DFT results

| compound | space group | method | result |
|---|---|---|---|
| V3B2 | P4/mbm, No. 127 | PBE | cell volume (Z = 2) 98.77 Å³; volume per atom 9.877 Å³ |
| mercuric fluoride (HgF2) | P-62m, No. 189 | PBE | unit cell volume (9 atoms) 122.4 Å³ |
| EuRu2Ge2 | I4/mmm | PBE | cell volume 187.6 Å³; number of formula units Z 2 |
| WRe | Pm-3m | r²SCAN | volume of the conventional unit cell 30.69 Å³; number of formula units Z 1 |
| trinickel tetrasulfide (Ni3S4) | Fd-3m, No. 227 | r²SCAN | volume of the unit cell 836.1 Å³; number of formula units Z 8 |
| Mg4La4CdAg3In4 | P-43m, No. 215 | PET-OMat-S (machine-learned potential) | cell volume 408.4 Å³; number of formula units Z 1 |
| NaCl-type lanthanum bismuthide | - | r²SCAN | unit cell volume (Z = 4) 295.7 Å³ |
| IrPtAg2 | Pmm2, No. 25 | PBE | volume of the unit cell (Z = 1) 64.72 Å³ |
| La2Pt3Ga5 | Ibam | r²SCAN | conventional cell volume 777.6 Å³; number of atoms in the cell 40 |
| YGe2TaO8 | I-4m2, No. 119 | MACE-MPA-0 (machine-learned potential) | cell volume V (24 atoms) 295.1 Å³ |
| spinel sodium tungstate | - | r²SCAN0 | cell volume V (Z = 8) 740.3 Å³; volume per atom 13.22 Å³ |
| Ti2Zn2NiCuAl2 | P-4m2, No. 115 | LAK | conventional cell volume (Z = 1) 114.1 Å³ |
| gallium phosphide (GaP) | - | PET-OMat-S (machine-learned potential) | volume of the conventional unit cell 167.0 Å³; number of atoms in the cell 8 |
| C10H14O4Pt | P-1, No. 2 | r²SCAN+D3(BJ) | unit cell volume 264.3 Å³; number of formula units Z 1 |
| HgZn3S2Se2 | Pmm2, No. 25 | rSCAN | conventional cell volume (8 atoms) 180.5 Å³ |
| Cu3N | P6322 | PBEsol | volume of the conventional unit cell 86.77 Å³; number of formula units Z 2; volume per atom 10.85 Å³ |
| Sn2PbSi5 | Cm, No. 8 | PET-MAD-S 1.6 (machine-learned potential) | unit cell volume (Z = 2) 413.5 Å³ |
| Rb2MgI2Cl2 | I4/mmm, No. 139 | r²SCAN+D3(BJ)-ATM | conventional cell volume (Z = 2) 544.9 Å³ |
| Mg3Zn2Ga | Cmmm, No. 65 | r²SCAN | unit cell volume (Z = 2) 213.4 Å³; volume per atom 17.78 Å³ |
| Cu3Sn | P63/mmc, No. 194 | PBEsol | conventional cell volume (Z = 2) 110.9 Å³ |
| BiSb3SeTe5 | Cm, No. 8 | SCAN+rVV10 | unit-cell volume (Z = 2) 641.6 Å³ |
| AuCu2Al | P21/m, No. 11 | EAM (force field) | cell volume V (Z = 2) 116.9 Å³; volume per atom 14.61 Å³ |
| rhombohedral barium titanate | - | WC | volume of the conventional unit cell (hexagonal axes, 15 atoms) 191.7 Å³; volume per atom 12.78 Å³ |
| bismuth oxytelluride (Bi2O2Te) | I4/mmm, No. 139 | LDA | cell volume V 194.9 Å³; number of formula units Z 2; volume per atom 19.49 Å³ |